PET-MAD-S 1.6 (machine-learned potential) gives Cs3H2F (space group No. 71) a cell volume V (12 atoms) of 360.8 Å³. TPSS gives Hf4RhGa (space group No. 123) a unit cell volume (6 atoms) of 113.7 Å³. DFT-r2SCAN gives ordered Ag2Te0.5Se0.5 (space group No. 99) a volume of the conventional unit cell of 157.9 Å³, a number of atoms in the cell of 6 and a volume per atom of 26.31 Å³. r²SCAN+D4 gives CsNaPH (space group P3m1) a conventional cell volume (Z = 1) of 108.7 Å³.